Computed values

MgCd2Se2S in Cmc2_1, F dopant on a S site (FS), at the allowed chemical potentials that minimize its formation energy / r²SCAN+rVV10 with HSE06 band edges (remark: further charges may be stable) / formation energy with Fermi level in mid gap: 0.82 eV
Mg2ZnP2 in P3m1 / r2SCAN meta-GGA / mean longitudinal polar phonon: 38 meV
GaAs(111)B [F-43m] with a RbDyS2(0001) [R-3m] overlayer / r²SCAN+rVV10 / work of separation: 0.614 J/m² / shortest distance across: 2.23 Å / interface dipole: -4.95 eV
NbRh4Pt4 in I4/mmm / r2SCAN meta-GGA / field gradient Vzz (Nb): 0.29 ×10²¹ V/m² / field gradient's asymmetry (Nb): 0.00 / quadrupole coupling size (Nb): 2.27 MHz / highest NQR line (Nb): 0.379 MHz / field gradient's asymmetry (Rh): 0.83